Sn4Si (space group P41) / r2SCAN meta-GGA / ΔH$_f$: 0.1 eV per atom
Na$_2$Ag$_2$GeSn (space group P-6m2, No. 187) / PBEsol+SOC / ΔH$_f$: -0.1 eV per atom
Cu$_2$Ag$_2$Au$_3$Zn$_4$ (space group P-3m1, No. 164) / r2SCAN meta-GGA / ΔH$_f$: -0.1 eV per atom
TiPd$_2$Sn (space group P4/mmm, No. 123) / TM (remark: doubtful: it includes the strain energy of another functional's geometry) / ΔH$_f$: -0.6 eV per atom
Ta$_3$Pb$_3$C$_4$Ge$_2$ (space group Pmm2, No. 25) / optPBE-vdW (remark: doubtful: it includes the strain energy of another functional's geometry) / ΔH$_f$: 0.9 eV per atom
KNaMnH$_6$ (space group P4$_2$/mmc, No. 131) / AM05 (remark: doubtful: it includes the strain energy of another functional's geometry) / ΔH$_f$: -0.1 eV per atom
ScZr2 (space group C2/c) / r2SCAN meta-GGA / ΔH$_f$: 0.0 eV per atom
TlCu6Cd6Al5S18 (space group Cm) / r2SCANh / ΔH$_f$: -0.9 eV per atom
COS (space group R3m, No. 160) / r2SCAN+D3(BJ)-ATM / ΔH$_f$: -0.6 eV per atom
ScZrCu (space group Fmmm, No. 69) / r2SCAN meta-GGA / ΔH$_f$: -0.1 eV per atom
MgOsF$_6$ (space group R-3, No. 148) / r2SCAN meta-GGA / ΔH$_f$: -2.6 eV per atom
YCu$_2$Si$_2$ (space group I4/mmm, No. 139) / r2SCAN+rVV10 / ΔH$_f$: -0.7 eV per atom
K2CdZrO4 (space group P2/m) / r2SCAN meta-GGA / ΔH$_f$: -2.3 eV per atom
B5N4P (space group I-4) / RPA@r2SCAN / ΔH$_f$: -0.8 eV per atom
Sr$_{11}$CdV$_{24}$O$_{72}$ (space group Pm, No. 6) / r2SCAN meta-GGA / ΔH$_f$: -2.8 eV per atom
Al4BAs3Sb2 (space group Cm) / optB88-vdW (remark: doubtful: it includes the strain energy of another functional's geometry) / ΔH$_f$: -0.3 eV per atom